Compound  Symmetry  Functional  Result
NaSn2As2  R-3m, #166  optB86b-vdW  unit cell volume (hexagonal axes) 389.1 Å³; number of formula units Z 3
Sc5In2N7  C2/m, #12  MACE-MPA-0 (machine-learned potential)  cell volume 330.7 Å³; number of atoms in the cell 28